orthorhombic Sr$_2$FeScO$_5$ (strontium iron scandium oxide) in Cmc2$_1$, no. 36 was studied in r2SCAN+U and HSE06, where its ε$_s$ equals 17.2.
monoclinic K$_2$ThCu$_2$S$_4$ (potassium thorium copper sulfide) in C2/m, no. 12 (under biaxial strain of +1.5% in the (100) plane) was studied in DFT-r2SCAN, where its ε$_s$ equals 11.5.
Within DFT-r2SCAN, LaSc(BO3)2 in R-3 is found to have an ε$_s$ of 17.1.
Within r2SCAN+D3(BJ), monoclinic ordered Hf$_{0.75}$Ti$_{0.25}$O$_2$ in C2/m, no. 12 (under biaxial strain of -1.6% in the (001) plane) is found to have an ε$_s$ of 50.2.
ilmenite-type TlSbO3 in R-3 was studied in r2SCAN and r2SCAN+rVV10, where its ε$_s$ equals 10.6.
triclinic Lu$_3$NbO$_7$ (lutetium niobium oxide) in P$\bar{1}$, no. 2 was studied in DFT-r2SCAN, where its ε$_s$ equals 49.6.
orthorhombic Cs$_7$Au$_5$O$_2$ (cesium gold oxide) in Immm, no. 71 was studied in DFT-r2SCAN, where its ε$_s$ equals 9.8.
Within DFT-PBEsol, KLaTi2O6 in C2/m (-2% uniaxial strain along [010]) is found to have an ε$_s$ of 16.3.
Within DFT-r2SCAN, tetragonal Al$_2$Se$_5$ (aluminum selenide) in I4/m, no. 87 (under uniaxial strain of +1% in the [100] direction) is found to have an ε$_s$ of 23.7.
rhombohedral LiScPb$_2$O$_6$ (lithium scandium lead oxide) in R3, no. 146 was studied in DFT-r2SCAN, where its ε$_s$ equals 17.8.
Within DFT-PBEsol, trigonal Ba$_3$HfZr$_2$O$_9$ (barium hafnium zirconium oxide) in P$\bar{3}$m1, no. 164 is found to have an ε$_s$ of 62.8.
cubic MgS$_2$ (magnesium sulfide) in Pa$\bar{3}$, no. 205 was studied in DFT-r2SCAN, where its ε$_s$ equals 8.6.
trigonal Be$_6$OS$_5$ in P31m, no. 157 (under biaxial strain of +0.8% in the (0001) plane) was studied in DFT-r2SCAN, where its ε$_s$ equals 7.9.
bixbyite In$_2$O$_3$ was studied in HSE06+D3, where its ε$_s$ equals 10.0.
tetragonal ordered Rb$_{0.5}$Na$_{0.5}$MgSb in P4mm, no. 99 was studied in DFT-PBEsol (remark: doubtful), where its ε$_s$ equals 15.4.
Within r2SCANh, orthorhombic Rb$_2$PbO$_3$ (rubidium lead oxide) in Cmc2$_1$, no. 36 is found to have an ε$_s$ of 9.4.
Within DFT-r2SCAN, tetragonal AgAsO$_4$Zn in I$\bar{4}$, no. 82 is found to have an ε$_s$ of 7.7.
Within DFT-PBEsol, tetragonal MgNa$_2$SnTe$_4$ (magnesium sodium tin telluride) in I$\bar{4}$, no. 82 is found to have an ε$_s$ of 10.1.
Within DFT-r2SCAN, monoclinic LaVO$_4$ (lanthanum vanadium oxide) in P2$_1$/c, no. 14 is found to have an ε$_s$ of 15.2.
Within r2SCAN+rVV10 and PBEsol+U, V2Se9 in C2/c is found to have an ε$_s$ of 13.3.
Within r2SCAN and r2SCAN+rVV10, AgInGeS4 in I-4 is found to have an ε$_s$ of 8.9.
orthorhombic BaCaMgAs$_2$ (barium calcium magnesium arsenide) in Cmc2$_1$, no. 36 was studied in r2SCAN and r2SCAN+rVV10, where its ε$_s$ equals 16.6.
Within DFT-r2SCAN, FrLiHgS2 in I-4m2 (+0.75% shear strain between [110] and [001]) is found to have an ε$_s$ of 13.3.
Within DFT-r2SCAN, hexagonal CaP (calcium phosphide) in P$\bar{6}$m2, no. 187 is found to have an ε$_s$ of 12.4.